When RhGdTe (space group No. 216) is calculated with r²SCAN, the cell volume (Z = 4) is 280.2 Å³.
We ran BEEF-vdW on Sn2GaFe3 (space group No. 191) and found that its unit cell volume (Z = 1) is 104.3 Å³.
We ran rev-vdW-DF2 on Sc2Ge2S5 (space group P-3m1) and found that its volume of the unit cell (9 atoms) is 185.9 Å³.
When Au2CuCs3Sb2 (space group No. 12) is calculated with r²SCAN, the unit-cell volume (Z = 2) is 586.1 Å³.
We ran PBE+U on CrRb2O3 (space group No. 64) and found that its unit-cell volume is 963.8 Å³, its number of formula units Z is 8 and its volume per atom is 20.08 Å³.
When TaV2C (space group P63/mmc) is calculated with r²SCAN, the conventional cell volume is 101.8 Å³ and the number of formula units Z is 2.
When δ-TiCu (space group P4/mmm) is calculated with PBE, the conventional cell volume is 28.72 Å³, the number of atoms in the cell is 2 and the volume per atom is 14.36 Å³.
When A15 GaMo3 is calculated with SCAN, the unit-cell volume (8 atoms) is 119.6 Å³.